compound, symmetry, theory, result
trigonal ScAl₂F₉, P-3m1, r²SCAN, K0 121 GPa
monoclinic BaLaAgTe₃, P2₁/m, r²SCAN and r²SCAN+rVV10, max. polar LO freq. 164 cm^-1
trigonal FrScCr₂O₈, P-3, r²SCAN+U, minimum chromium–oxygen bond distance d_min 1.60 Å; minimum scandium–oxygen bond distance d_min 2.09 Å; minimum francium–oxygen bond distance d_min 3.31 Å
rhombohedral CdGaSbTe, R3m, HSE06, calculated Eg (direct) 0.69 eV; calculated fundamental gap including spin–orbit effects 0.41 eV; calculated min. direct gap (incl. SOC) 0.41 eV